Simulation summary

orthorhombic CdMgS₂ (Amm2); r2SCAN; volume of the conventional unit cell (16 atoms): 403.8 Å³
orthorhombic O₈Ti₃Zr (C222); PET-OMat-S (machine-learned potential); volume of the conventional unit cell: 298.5 Å³; number of formula units Z: 2
tetragonal AlAs₃Ga₂ (I-4m2); r2SCAN; volume of the conventional unit cell (12 atoms): 273.5 Å³; volume per atom: 22.79 Å³
rhombohedral CSc₃ (R-3m); PBEsol; volume of the conventional unit cell (hexagonal axes): 229.3 Å³; number of atoms in the cell: 12
hexagonal RbTe₂Y (P6₃/mmc); r²SCAN+rVV10; volume of the conventional unit cell: 295.5 Å³; number of formula units Z: 2
AgCo2Sn (F-43m); MACE-MPA-0 (machine-learned potential); volume of the conventional unit cell: 242.0 Å³; number of formula units Z: 4
Li5Co2F12 (P312); r²SCAN+U; volume of the conventional unit cell (Z = 1): 180.1 Å³
trigonal HfSe₆Zr₂ (P-31c); r²SCAN+D3(BJ); volume of the conventional unit cell: 456.7 Å³; number of atoms in the cell: 18
monoclinic As₅Y₆ (C2/m); PBEsol; volume of the conventional unit cell (Z = 2): 557.7 Å³; volume per atom: 25.35 Å³
Tl2Ga2Se3Te (R3m); PBE+D3(BJ); volume of the conventional unit cell (hexagonal axes): 680.2 Å³; number of formula units Z: 3; volume per atom: 28.34 Å³
trigonal CsIO₆Pb (P312); CHGNet 0.3.0 (machine-learned potential); volume of the conventional unit cell (9 atoms): 180.3 Å³
tetragonal PdPtRhW (P4mm); HSE06; volume of the conventional unit cell: 59.16 Å³; number of formula units Z: 1
tetragonal Au₈Sc₂TiZr (I4/mmm); r2SCAN; volume of the conventional unit cell: 433.9 Å³; number of formula units Z: 2; volume per atom: 18.08 Å³
monoclinic AmBr₆Cu (C2/m); r²SCAN+U+rVV10; volume of the conventional unit cell (Z = 2): 481.9 Å³; volume per atom: 30.12 Å³
Cu2SnSiS4 (I-42m); r2SCAN; volume of the conventional unit cell: 320.0 Å³; number of formula units Z: 2
4H-Ge (P6₃/mmc); r2SCAN; volume of the conventional unit cell: 182.9 Å³; number of atoms in the cell: 8; volume per atom: 22.86 Å³